DFT results

According to r²SCAN+U, TlMnO3 (Pnma, no. 62) has a theoretical density of 8.95 g/cc and a DOS(EF) of 0.135 per eV per atom.

At the DFT-PBE level, CaCuN (I4/mmm, no. 139) shows a magnetization M of 0.00 μ_B/atom.